Computed values

Crystal; Symmetry; Theory; Remark; Result
lanthanum nickel platinum phosphide (La2NiPtP2); P-6m2, no. 187; r2SCAN meta-GGA; metallic, and in good metals electrons carry most of the heat; "electronic thermal conductivity from the Wiedemann–Franz law at 300 K 18 W/m·K; Pugh's ratio B/G 2.41; speed of sound (longitudinal) 4.76 km/s; v_t 2.46 km/s; average sound velocity 2.76 km/s; Θ_D 301 K; amorphous limit of the lattice thermal conductivity 0.72 W/m·K"
Pd2CaAsP; I4mm, no. 107; r2SCAN meta-GGA; metallic, and in good metals electrons carry most of the heat; "electronic thermal conductivity from the Wiedemann–Franz law at 300 K 30 W/m·K; Pugh's ratio B/G 2.68; speed of sound (longitudinal) 4.90 km/s; v_t 2.45 km/s; average sound velocity 2.75 km/s; Θ_D 313 K; amorphous limit of the lattice thermal conductivity 0.80 W/m·K"
Ni2TiSi; P63/mmc; r2SCAN meta-GGA; metallic, and in good metals electrons carry most of the heat; "electronic thermal conductivity from the Wiedemann–Franz law at 300 K 19 W/m·K; Pugh's ratio B/G 1.92; speed of sound (longitudinal) 7.23 km/s; v_t 4.01 km/s; average sound velocity 4.47 km/s; Θ_D 575 K; amorphous limit of the lattice thermal conductivity 1.6 W/m·K"
La2Cu2In; P4/mbm; r2SCAN meta-GGA; metallic, and in good metals electrons carry most of the heat; "electronic thermal conductivity from the Wiedemann–Franz law at 300 K 9.4 W/m·K; Pugh's ratio B/G 2.84; speed of sound (longitudinal) 3.57 km/s; v_t 1.75 km/s; average sound velocity 1.96 km/s; Θ_D 202 K; amorphous limit of the lattice thermal conductivity 0.47 W/m·K"
intermetallic Mo2Zn; P-3m1, no. 164; r2SCAN meta-GGA; metallic, and in good metals electrons carry most of the heat; "electronic thermal conductivity from the Wiedemann–Franz law at 300 K 64 W/m·K; Pugh's ratio B/G 2.87; speed of sound (longitudinal) 5.75 km/s; v_t 2.81 km/s; average sound velocity 3.15 km/s; Θ_D 380 K; amorphous limit of the lattice thermal conductivity 1.0 W/m·K"
intermetallic Ca3Ag2Zn; Cmmm, no. 65; r2SCAN meta-GGA; metallic, and in good metals electrons carry most of the heat; "electronic thermal conductivity from the Wiedemann–Franz law at 300 K 51 W/m·K; Pugh's ratio B/G 2.48; speed of sound (longitudinal) 3.68 km/s; v_t 1.88 km/s; average sound velocity 2.11 km/s; Θ_D 215 K; amorphous limit of the lattice thermal conductivity 0.49 W/m·K"
hafnium zirconium nitride (HfZrN2); P6_3/mmc, no. 194; r2SCAN meta-GGA; metallic, and in good metals electrons carry most of the heat; "electronic thermal conductivity at 300 K from the Wiedemann–Franz law (PBEsol) 31 W/m·K; Pugh's ratio B/G 1.39; speed of sound (longitudinal) 7.03 km/s; v_t 4.26 km/s; average sound velocity 4.71 km/s; Θ_D 615 K; amorphous limit of the lattice thermal conductivity 1.7 W/m·K"
titanium tungsten boride (TiWB2); Amm2, no. 38; r2SCAN meta-GGA; metallic, and in good metals electrons carry most of the heat; "electronic thermal conductivity from the Wiedemann–Franz law at 300 K 59 W/m·K; Pugh's ratio B/G 1.23; speed of sound (longitudinal) 7.73 km/s; v_t 4.83 km/s; average sound velocity 5.32 km/s; Θ_D 729 K; amorphous limit of the lattice thermal conductivity 2.1 W/m·K"
Hf2CN; R-3m, no. 166; r2SCAN meta-GGA; metallic, and in good metals electrons carry most of the heat; "electronic thermal conductivity from the Wiedemann–Franz law at 300 K 67 W/m·K; Pugh's ratio B/G 1.33; speed of sound (longitudinal) 6.33 km/s; v_t 3.88 km/s; average sound velocity 4.29 km/s; Θ_D 557 K; amorphous limit of the lattice thermal conductivity 1.5 W/m·K"
intermetallic TaNiIr; P6_3/mmc, no. 194; r2SCAN meta-GGA; metallic, and in good metals electrons carry most of the heat; "electronic thermal conductivity from the Wiedemann–Franz law at 300 K 30 W/m·K; Pugh's ratio B/G 2.69; speed of sound (longitudinal) 5.03 km/s; v_t 2.51 km/s; average sound velocity 2.81 km/s; Θ_D 348 K; amorphous limit of the lattice thermal conductivity 0.96 W/m·K"